DFT results

1L WSSe (Se side down)/Cu(111) by r²SCAN+rVV10 -> unrelaxed W_sep 0.731 J/m², interfacial spacing 2.60 Å, WF of the contact 5.04 eV, sheet-induced vacuum level shift -0.271 eV
monolayer Bi2Te3 on Sb(01-12) by r²SCAN+rVV10 -> unrelaxed W_sep 0.333 J/m², interfacial spacing 3.412 Å, WF of the contact 4.303 eV, sheet-induced vacuum level shift 0.125 eV
1L antimonene/Ir(100) by r²SCAN+rVV10 (remark: the sheet didn't stay whole) -> unrelaxed W_sep 2.28 J/m², interfacial spacing 2.32 Å, WF of the contact 5.75 eV, sheet-induced vacuum level shift -1.19 eV
1L WSi2N4/Mg(0001) by r²SCAN+rVV10 -> unrelaxed W_sep 0.212 J/m², interfacial spacing 3.86 Å, WF of the contact 3.89 eV, sheet-induced vacuum level shift -0.295 eV
monolayer GaS on Zr(10-10) by r²SCAN+rVV10 (remark: the sheet didn't stay whole) -> unrelaxed W_sep 6.662 J/m², interfacial spacing 1.131 Å, WF of the contact 3.714 eV, sheet-induced vacuum level shift 1.510 eV
monolayer PtTe2 on In(101) by r²SCAN+rVV10 -> unrelaxed W_sep 0.595 J/m², interfacial spacing 2.97 Å, WF of the contact 3.921 eV, sheet-induced vacuum level shift 0.525 eV
monolayer SnO on Ti(10-10) by r²SCAN+rVV10 (remark: the sheet didn't stay whole) -> unrelaxed W_sep 5.41 J/m², interfacial spacing 1.73 Å, WF of the contact 4.04 eV, sheet-induced vacuum level shift -0.0560 eV
monolayer GeSe on Pt(100) by r²SCAN+rVV10 (remark: the sheet didn't stay whole) -> unrelaxed W_sep 2.691 J/m², WF of the contact 5.830 eV, sheet-induced vacuum level shift -1.581 eV
1L BiOI/Ni(111) by r²SCAN+rVV10 -> unrelaxed W_sep 0.701 J/m², interfacial spacing 2.513 Å, WF of the contact 4.941 eV, sheet-induced vacuum level shift -0.759 eV
1L BiOCl/Ni(100) by r²SCAN+rVV10 -> unrelaxed W_sep 0.666 J/m², interfacial spacing 2.101 Å, WF of the contact 5.083 eV, sheet-induced vacuum level shift -0.782 eV
1L GaSe/Ag(111) by r²SCAN+rVV10 -> unrelaxed W_sep 0.503 J/m², interfacial spacing 2.867 Å, WF of the contact 4.538 eV, sheet-induced vacuum level shift -0.595 eV
1L GaSe/Zr(0001) by r²SCAN+rVV10 (remark: the sheet didn't stay whole) -> unrelaxed W_sep 4.457 J/m², interfacial spacing 2.209 Å, WF of the contact 4.329 eV, sheet-induced vacuum level shift 0.813 eV